Simulation summary

compound, space group, system, functional, remark, result
olivine-type CaMnGeO₄, -, -, r2SCAN+U+rVV10, -, theoretical smallest direct gap 2.37 eV
GeSb₄Se₇, P3̄m1, "ε_[11̄00] = +1.5%, uniaxial", PBE0-1/3, doubtful, theoretical band gap 1.19 eV